Calculated properties

| Formula | Space group | Theory | Result |
|---|---|---|---|
| Y2Pd4InSi3 | P-4m2 | r²SCAN | σ_abs/V for a small spherical nanoparticle in water at λ = 400–700 nm 26 μm²/μm³; σ_abs/V for a small spherical nanoparticle in water at λ = 700–1350 nm 6.8 μm²/μm³ |
| YB | Pnma | r²SCAN | C44 32.1 GPa; C55 59.9 GPa; C66 43.7 GPa |